Calculated properties

| formula | space group | case | method | result |
|---|---|---|---|---|
| orthorhombic RuAsP | Pmn2₁ | conduction-band electrons | HSE06+SOC | maximum power factor per unit relaxation time (PF/τ) at 300 K 7.6 ×10¹⁰ W/(m K² s); maximum power factor per unit relaxation time (PF/τ) at 600 K 21 ×10¹⁰ W/(m K² s); maximum power factor per unit relaxation time (PF/τ) at 900 K 44 ×10¹⁰ W/(m K² s) |
| rhombohedral MoWSi₃C₅ | R3m | - | SG4 | mean density of states in a window of roughly ±0.2 eV centred on EF 0.339 states/eV per atom |